When a Si vacancy (V_Si) in orthorhombic Li₂CdSiS₄ (Pmn2₁) is calculated with r2SCAN with HSE06 band edges (remark: further charges may be stable), the (+2/+1) charge transition level above the VBM is 1.39 eV, the (+2/+1) charge transition level below the CBM is 2.48 eV, the (+1/0) charge transition level above the VBM is 1.57 eV, the (+1/0) charge transition level below the CBM is 2.30 eV, the (0/−2) charge transition level above the VBM is 1.84 eV and the (0/−2) charge transition level below the CBM is 2.02 eV.
When the Si-Sn pair (Si_Zn–Sn_Zn) in wurtzite ZnO is calculated with DFT (r2SCAN) (remark: Si_Zn–Sn_Zn(+4) may not be converged), the (+4/+2) charge transition level above the VBM is 0.54 eV.
We ran r2SCAN with HSE06 band edges on an O vacancy (V_O) in trigonal In₂TeO₆ (P321) (6g site at (0.13, 0.59, 0.27)) (remark: further charges may be stable) and found that its (+2/+1) charge transition level above the VBM is 2.00 eV, its (+2/+1) charge transition level below the CBM is 1.09 eV, its (+1/0) charge transition level above the VBM is 2.19 eV and its (+1/0) charge transition level below the CBM is 0.89 eV.
When Li on Zn's site in LiZn(CO3)(OH) (Pmn21) is calculated with hybrid DFT (HSE06) (remark: further charges may be stable), the (0/−1) charge transition level above the VBM is 0.99 eV and the (0/−1) charge transition level below the CBM is 4.94 eV.
We ran hybrid DFT (HSE06) on an O vacancy (V_O) in schafarzikite-type MgSb₂O₄ (Wyck. 8h, x/a = 0.13, y/b = 0.4, z/c = 0) (remark: further charges may be stable) and found that its (+2/0) charge transition level above the VBM is 1.97 eV and its (+2/0) charge transition level below the CBM is 1.45 eV.
When C on O's site in Sc2Mo3O12 (Pbcn) (site 8d at 0.17 0.36 0.2) is calculated with hybrid DFT (HSE06) (remark: further charges may be stable), the (+4/+3) charge transition level above the VBM is 1.67 eV, the (+4/+3) charge transition level below the CBM is 3.47 eV, the (+3/+2) charge transition level above the VBM is 2.64 eV, the (+3/+2) charge transition level below the CBM is 2.50 eV, the (+2/+1) charge transition level above the VBM is 3.39 eV and the (+2/+1) charge transition level below the CBM is 1.75 eV.
When a Te vacancy (V_Te) in rhombohedral CdAlSbTe (R3m) is calculated with DD-RSH-CAM (remark: further charges may be stable), the (+2/0) charge transition level above the VBM is 0.60 eV, the (+2/0) charge transition level below the CBM is 1.37 eV, the (0/−2) charge transition level above the VBM is 1.62 eV and the (0/−2) charge transition level below the CBM is 0.35 eV.
When a substitutional Se impurity at the As site (Se_As) in monoclinic Ca₃Ge₂As₄ (P2₁/c) (4e site (0.0, 0.56, 0.75)) is calculated with hybrid DFT (HSE06) (remark: further charges may be stable), the (+1/−1) charge transition level above the VBM is 1.11 eV and the (+1/−1) charge transition level below the CBM is 0.11 eV.